Simulation summary

La₄Ga₂P (C2/m) by r2SCAN meta-GGA => energy above hull 71 meV/atom, cohesive energy 4.41 eV/atom, states at Fermi level 0.78 per eV per atom, unenhanced Sommerfeld coefficient 12.81 mJ/(mol K²), density 5.71 g/cm³
Zr₃Cu₉Al₂ (Immm) by r2SCAN meta-GGA => energy above hull 99 meV/atom, cohesive energy 4.44 eV/atom, states at Fermi level 0.63 per eV per atom, unenhanced Sommerfeld coefficient 20.9 mJ/(mol K²), density 7.35 g/cm³
Ba2NdRuO6 (C2/m) by PET-OMat, by thermodynamic integration => melting point by a universal potential 1429 K, heat of fusion by a universal potential 183 kJ/mol, change of volume on melting by a universal potential 33.3 %
Sc4Ir2In5 (P2/m) by r2SCAN meta-GGA => energy above hull 9 meV/atom, cohesive energy 4.53 eV/atom, states at Fermi level 0.54 per eV per atom, unenhanced Sommerfeld coefficient 14.0 mJ/(mol K²), density 8.12 g/cm³, formation energy with spin-orbit coupling -0.679 eV/atom
WRu₅ (Amm2) by r2SCAN meta-GGA => energy above hull 48 meV/atom, cohesive energy 6.57 eV/atom, states at Fermi level 0.86 per eV per atom, unenhanced Sommerfeld coefficient 12.18 mJ/(mol K²), density 13.73 g/cm³, formation energy with spin-orbit coupling 0.003 eV/atom
VCuGe₂ (P4/nmm) by r2SCAN meta-GGA => energy above hull 66 meV/atom, cohesive energy 4.18 eV/atom, states at Fermi level 0.30 per eV per atom, unenhanced Sommerfeld coefficient 2.84 mJ/(mol K²), density 7.75 g/cm³
VRhGa₂ (P4/mmm) by r2SCAN meta-GGA => energy above hull 75 meV/atom, cohesive energy 4.39 eV/atom, states at Fermi level 0.67 per eV per atom, unenhanced Sommerfeld coefficient 6.32 mJ/(mol K²), density 8.62 g/cm³
ZnInAsSe (R3m) by r²SCAN+rVV10, harmonic => highest phonon by r2SCAN with dispersion forces 254 cm⁻¹, vibrational entropy at 298 K by r2SCAN with dispersion forces 151.6 J/(mol K), frequency of the most imaginary phonon by r2SCAN with dispersion forces (negative, or 0 if there is none) 0 cm⁻¹, root-mean-square displacement of In along one axis at 0 K by r2SCAN 0.0418 Å, mean force constant of In by r2SCAN 151 N/m, root-mean-square displacement of In along one axis at 298 K by r2SCAN with dispersion forces 0.1133 Å
amorphous W76Al18Nb6 by r2SCAN meta-GGA (remark: a learned potential made the glass; some cells are partly ordered) => vibrational entropy at 300 K 4.20 k_B per atom, zero-point energy 31.1 meV/atom
cubic titanium trialuminide (TiAl3) by PBEsol+DMFT => electronic heat capacity coefficient γ 5.764 mJ/(mol K²)
Pd₄Zn₃In₂ (C2/m) by r2SCAN meta-GGA => energy above hull 81 meV/atom, cohesive energy 3.33 eV/atom, states at Fermi level 0.27 per eV per atom, unenhanced Sommerfeld coefficient 5.85 mJ/(mol K²), density 10.05 g/cm³
non-crystalline C-Si-H (26 at.% Si and 18 at.% H, balance C, 2.434 g/cm3) by r²SCAN+rVV10 (remark: a learned potential made the glass) => vibrational entropy at 300 K 0.971 k_B per atom, zero-point energy 154 meV/atom
Pd2SnBi (Pmmn) by r2SCAN meta-GGA => energy above hull 13 meV/atom, cohesive energy 3.83 eV/atom, states at Fermi level 0.47 per eV per atom, unenhanced Sommerfeld coefficient 4.48 mJ/(mol K²), density 10.52 g/cm³, formation energy with spin-orbit coupling -0.362 eV/atom
AuIn₄ (Ccce) by r2SCAN meta-GGA => cohesive energy 2.77 eV/atom, states at Fermi level 0.40 per eV per atom, unenhanced Sommerfeld coefficient 4.70 mJ/(mol K²), density 8.77 g/cm³, formation energy with spin-orbit coupling -0.173 eV/atom
TlFe₂SnO₆ (P1) by r²SCAN+U => energy above hull 125 meV/atom, states at Fermi level 0.05 per eV per atom, unenhanced Sommerfeld coefficient 1.1 mJ/(mol K²), density 7.46 g/cm³, formation energy with spin-orbit coupling -1.473 eV/atom
BaSn4(PO4)6 (R-3) by r2SCAN meta-GGA => isochoric heat capacity (50 K) 94 J/(mol K), isochoric heat capacity (100 K) 238 J/(mol K), isochoric heat capacity (200 K) 441 J/(mol K), isochoric heat capacity (298 K) 567 J/(mol K), isochoric heat capacity (600 K) 752 J/(mol K), isochoric heat capacity (1000 K) 822 J/(mol K)
Ca₄Pd (Ibam) by r2SCAN meta-GGA => energy above hull 47 meV/atom, cohesive energy 2.78 eV/atom, states at Fermi level 0.75 per eV per atom, unenhanced Sommerfeld coefficient 8.85 mJ/(mol K²), density 2.55 g/cm³
CoPt, thin film exposing the (10-10) face, about 9 Å thick by PBEsol+DMFT => electronic heat capacity coefficient γ 47.10 mJ/(mol K²)
NbPdAu₇ (Imm2) by PBEsol+DMFT => electronic heat capacity coefficient γ 22.788 mJ/(mol K²)
Mg₂WB₆ (P6/mmm) by r2SCAN meta-GGA => energy above hull 0.0 meV/atom, cohesive energy 5.68 eV/atom, states at Fermi level 0.16 per eV per atom, unenhanced Sommerfeld coefficient 3.33 mJ/(mol K²), density 6.13 g/cm³, formation energy with spin-orbit coupling -0.278 eV/atom
Ba₄AgO (Cmcm) by r2SCAN meta-GGA => energy above hull 32 meV/atom, cohesive energy 3.30 eV/atom, states at Fermi level 0.72 per eV per atom, unenhanced Sommerfeld coefficient 10.20 mJ/(mol K²), density 4.14 g/cm³
Dy2O3 (P-3m1) by r2SCAN meta-GGA => vibrational entropy (50 K) 10.5 J/(mol K), vibrational entropy (100 K) 34.5 J/(mol K), vibrational entropy (200 K) 80.0 J/(mol K), vibrational entropy (298 K) 117.5 J/(mol K), vibrational entropy (600 K) 195.0 J/(mol K), vibrational entropy (1000 K) 256.5 J/(mol K) [measured: Dy2O3 (cubic, Ia-3): standard entropy = 149.8 J/(mol K) (298 K)]
NiB (Cmcm) by r2SCAN meta-GGA => lowest optical phonon at the zone centre (negative if imaginary) 200.8 cm⁻¹, mean linear thermal expansion coefficient at 300 K 9.055 10⁻⁶/K, mean Grüneisen parameter at 300 K 1.896, heat capacity at constant pressure at 300 K 37.90 J/(mol K), entropy at 298.15 K 34.48 J/(mol K) [measured: heat capacity = 34.63 J/(mol K) (298.15 K), standard entropy = 30.1 J/(mol K) (298 K)]
lithium scandium oxide (LiScO2) (I4₁/amd) by r2SCAN meta-GGA => vibrational entropy (50 K) 2.0 J/(mol K), vibrational entropy (100 K) 10.8 J/(mol K), vibrational entropy (200 K) 39.6 J/(mol K), vibrational entropy (298 K) 66.8 J/(mol K), vibrational entropy (600 K) 126.8 J/(mol K), vibrational entropy (1000 K) 175.6 J/(mol K)
Hf₅Nb₃ (Immm) by a learned potential, harmonic, on a structure that the potential relaxed and DFT didn't => ratio of the lowest phonon gap's upper edge to its lower (1 if there is no gap) by a learned potential 1, zero-point energy by a learned potential 20.6 meV per atom, vibrational entropy at 298 K by a learned potential 340.8 J/(mol K)
Y₂Pd₄CuGa₃ (P-4m2) by r2SCAN meta-GGA => energy above hull 41 meV/atom, cohesive energy 4.46 eV/atom, states at Fermi level 0.47 per eV per atom, unenhanced Sommerfeld coefficient 11.0 mJ/(mol K²), density 8.12 g/cm³
ZrPd12In3 (P4/mmm) by r2SCAN meta-GGA => energy above hull 17 meV/atom, cohesive energy 4.47 eV/atom, states at Fermi level 0.56 per eV per atom, unenhanced Sommerfeld coefficient 21.3 mJ/(mol K²), density 11.11 g/cm³
Sc₂HfNbO (P4/mmm) by PBEsol+DMFT => electronic heat capacity coefficient γ 8.880 mJ/(mol K²)
FeCo₃Ni₂ (P3m1) by PBEsol+DMFT => electronic heat capacity coefficient γ 71.58 mJ/(mol K²)
Sc2NiBi (Amm2) by PBEsol+DMFT => electronic heat capacity coefficient γ 5.388 mJ/(mol K²)
Cu₄InSn (F-43m) by r2SCAN meta-GGA => energy above hull 56 meV/atom, cohesive energy 3.50 eV/atom, states at Fermi level 0.22 per eV per atom, unenhanced Sommerfeld coefficient 3.12 mJ/(mol K²), density 9.02 g/cm³, formation energy with spin-orbit coupling 0.036 eV/atom
SrCo2In9 (P6/mmm) by r2SCAN meta-GGA => energy above hull 20 meV/atom, cohesive energy 2.89 eV/atom, states at Fermi level 0.21 per eV per atom, unenhanced Sommerfeld coefficient 6.0 mJ/(mol K²), density 7.41 g/cm³